Calculated properties

1. ZnBeSe2 (I-42d), Be vacancy, in the growth that favours it most: r²SCAN with HSE06 band edges (remark: further charges may be stable) formation energy with Fermi level in mid gap 0.25 eV
2. magnesium orthotellurate (Mg3TeO6) (R-3), O-site C, 18f site at (0.03, 0.2, 0.4), most favorable growth conditions for the defect: r²SCAN with HSE06 band edges (remark: further charges may be stable) formation energy with Fermi level in mid gap 7.03 eV
3. wurtzite zinc monoxide (P6_3mc), Na in an interstitial position, growth conditions most conducive to defect formation: r²SCAN with HSE06 band edges formation energy with Fermi level in mid gap 0.51 eV
4. Cu2Al2TeS3 (C2), F on S's site, site 4c at 0.25 0.28 0.74, in the growth that favours it most: r²SCAN with HSE06 band edges formation energy with Fermi level in mid gap 1.74 eV
5. Tc3Se4I (P2_1/c), Tc-site vacancy, Wyckoff 4e, fractional coordinates (0.04, 0.06, 0.66), defect formation energy minimized over allowed chemical potentials: r²SCAN+rVV10 with HSE06 band edges (remark: further charges may be stable) formation energy with Fermi level in mid gap 4.00 eV
6. SrGa2O4 (P21), La on Sr's site, site 2a at 0.2 0 0.04, in the growth that favours it most: r²SCAN with HSE06 band edges formation energy with Fermi level in mid gap -0.83 eV
7. InMgYS4 (Imma), H in an interstitial position, growth conditions most conducive to defect formation: r²SCAN with HSE06 band edges formation energy with Fermi level in mid gap 0.44 eV
8. MgCa5Te6 (C2/m), Ca-site Li, Wyck. 2a, frac. coords. 0 0 0, most defect-favoring growth limit: r²SCAN+rVV10 with HSE06 band edges (remark: further charges may be stable) formation energy with Fermi level in mid gap -0.13 eV